| crystal | symmetry | case | theory | remark | result |
|---|---|---|---|---|---|
| bixbyite In2O3 | - | nearest-neighbor Zn_{In}–V_{In} pair | PBE0 | the host may rearrange around Zn_In–v_In(0); the host may rearrange around v_In(+1) | complex binding energy (positive means attraction) for Zn_{In}^{-} + V_{In}^{+} -> (Zn_{In}–V_{In})^{0} 1.34 eV |
| HfO2 | Pca21, no. 29 | nearest-neighbor Mg_{Hf}–Mg_{Hf} pair | DFT (r2SCAN) | the host may rearrange around Mg_Hf–Mg_Hf(0); the host may rearrange around Mg_Hf(0) | complex binding energy (positive means attraction) for Mg_{Hf}^{0} + Mg_{Hf}^{0} -> (Mg_{Hf}–Mg_{Hf})^{0} 1.38 eV |
| 4H-SiC | - | nearest-neighbor Mg_{Si}–O_{C} pair | DFT (r2SCAN) | - | complex binding energy (positive means attraction) for Mg_{Si}^{-} + O_{C}^{2+} -> (Mg_{Si}–O_{C})^{+} 2.68 eV; complex binding energy (positive means attraction) for Mg_{Si}^{2-} + O_{C}^{2+} -> (Mg_{Si}–O_{C})^{0} 3.51 eV; complex binding energy (positive means attraction) for Mg_{Si}^{2-} + O_{C}^{+} -> (Mg_{Si}–O_{C})^{-} 2.64 eV |
| HfZrO4 | Pc, no. 7 | nearest-neighbor Sr_{Hf}–H_{i} pair, an ordered alloy | DFT (r2SCAN) | the host may rearrange around Sr_Hf–H_i(+1) | complex binding energy (positive means attraction) for Sr_{Hf}^{0} + H_{i}^{+} -> (Sr_{Hf}–H_{i})^{+} 0.28 eV |
| α-Al2O3 | - | nearest-neighbor C_{Al}–H_{i} pair | hybrid DFT (HSE06) | - | complex binding energy (positive means attraction) for Fermi level in the middle of the gap 2.40 eV; complex binding energy (positive means attraction) for neutral defects 5.11 eV |
| diamond cubic Si | - | nearest-neighbor Al_{Si}–P_{Si} pair | hybrid DFT (HSE06) | - | complex binding energy (positive means attraction) for Fermi level at the valence band maximum 0.88 eV; complex binding energy (positive means attraction) for Fermi level in the middle of the gap 0.88 eV; complex binding energy (positive means attraction) for Fermi level at the conduction band minimum 0.88 eV; complex binding energy (positive means attraction) for neutral defects 2.03 eV |
| quartz (SiO2) | P3221, no. 154 | nearest-neighbor Mg_{Si}–F_{i} pair | hybrid DFT (HSE06) | Mg_Si–F_i(+2) can rearrange into a lower defect; the host may rearrange around Mg_Si–F_i(+2); Mg_Si–F_i can rearrange into a lower defect; the host may rearrange around Mg_Si(+1); a lower state of Mg_Si(+1) may be missing; F_i(+1) can rearrange into a lower defect; F_i can rearrange into a lower defect | complex binding energy (positive means attraction) for Fermi level at the valence band maximum 1.22 eV |
| hexagonal GaN | - | nearest-neighbor B_{Ga}–V_{N} pair | DFT (r2SCAN) | - | complex binding energy (positive means attraction) for B_{Ga}^{0} + V_{N}^{3+} -> (B_{Ga}–V_{N})^{3+} 1.53 eV; complex binding energy (positive means attraction) for B_{Ga}^{0} + V_{N}^{+} -> (B_{Ga}–V_{N})^{+} 0.94 eV |
| InGaZnO4 | P2/m, no. 10 | nearest-neighbor F_{O}–H_{i} pair, an ordered alloy | hybrid DFT (HSE06) | - | complex binding energy (positive means attraction) for Fermi level at the valence band maximum -0.09 eV; complex binding energy (positive means attraction) for Fermi level in the middle of the gap -0.09 eV; complex binding energy (positive means attraction) for Fermi level at the conduction band minimum -0.09 eV; complex binding energy (positive means attraction) for neutral defects -0.09 eV |
| beta-Ga2O3 | - | nearest-neighbor Ti_{Ga}–Zn_{Ga} pair | DFT (r2SCAN) | - | complex binding energy (positive means attraction) for Ti_{Ga}^{+} + Zn_{Ga}^{+} -> (Ti_{Ga}–Zn_{Ga})^{2+} -0.12 eV; complex binding energy (positive means attraction) for Ti_{Ga}^{+} + Zn_{Ga}^{0} -> (Ti_{Ga}–Zn_{Ga})^{+} 0.21 eV; complex binding energy (positive means attraction) for Ti_{Ga}^{+} + Zn_{Ga}^{-} -> (Ti_{Ga}–Zn_{Ga})^{0} 0.61 eV; complex binding energy (positive means attraction) for Ti_{Ga}^{0} + Zn_{Ga}^{-} -> (Ti_{Ga}–Zn_{Ga})^{-} 0.10 eV |
| α-quartz GeO2 | P3121 | vacancy of O next to a vacancy of O | DFT (r2SCAN) | - | complex binding energy (positive means attraction) for V_{O}^{0} + V_{O}^{0} -> (V_{O}–V_{O})^{0} 0.09 eV |
| monoclinic ZrO2 | P21/c | C on O's site next to Sr on Zr's site | hybrid DFT (HSE06) | C_O–Sr_Zr(+4) is lower with its parts further apart; the host may rearrange around C_O–Sr_Zr(+4); C_O–Sr_Zr(+4) may not be converged; C_O(+6) may not be converged | complex binding energy (positive means attraction) for C_{O}^{6+} + Sr_{Zr}^{2-} -> (C_{O}–Sr_{Zr})^{4+} 2.77 eV |
| zinc-blende CdTe | F-43m, no. 216 | nearest-neighbor Ag_{Cd}–V_{Cd} pair | hybrid DFT (HSE06) | Ag_Cd–v_Cd can rearrange into a lower defect | complex binding energy (positive means attraction) for Ag_{Cd}^{0} + V_{Cd}^{0} -> (Ag_{Cd}–V_{Cd})^{0} 0.34 eV; complex binding energy (positive means attraction) for Ag_{Cd}^{-} + V_{Cd}^{0} -> (Ag_{Cd}–V_{Cd})^{-} 0.31 eV; complex binding energy (positive means attraction) for Ag_{Cd}^{-} + V_{Cd}^{-} -> (Ag_{Cd}–V_{Cd})^{2-} -0.03 eV |
| β-Si3N4 | - | nearest-neighbor B_{Si}–V_{N} pair | PBE0 | B_Si–v_N(-4) can rearrange into a lower defect; the host may rearrange around B_Si–v_N(-4); B_Si–v_N(-4) may not be converged | complex binding energy (positive means attraction) for B_{Si}^{-} + V_{N}^{3-} -> (B_{Si}–V_{N})^{4-} -1.68 eV |